Calculated properties

formula  method  result  experiment
Ir/Si(3 ML)/GaP(110)  Ours   (LDA)  n-type SBH 1.56 eV; log10 of the mid-gap state density 13.25 per eV and cm²; ideal work of adhesion 3.09 J/m²  -
Rh–ZnS–Si(110) junction with 3 atomic planes of ZnS  Ours   (PBE)  n-type SBH 0.943 eV; log10 of the mid-gap state density 12.80 per eV and cm²; ideal work of adhesion 1.04 J/m²  -
Ir/GaAs(110)  Ours   (r²SCAN)  n-type SBH 0.757 eV  Ir on GaAs: Schottky barrier for electrons 0.91 eV (300 K, n-type; average where reported values spread)